Simulation summary

formula; symmetry; theory; energy above the convex hull [meV/atom]; cohesive energy of the solid [eV/atom]; electronic density of states at the Fermi level N(E_F) [per eV per atom]; unenhanced Sommerfeld coefficient γ [mJ/(mol K²)]; ρ [g cm⁻³]
Zr6MoRh; I4/mmm; r²SCAN; 48; 5.85; 1.03; 19.36; 7.55
MnAl2; P4/mmm; r²SCAN; 101; 3.63; 0.58; 4.11; 3.69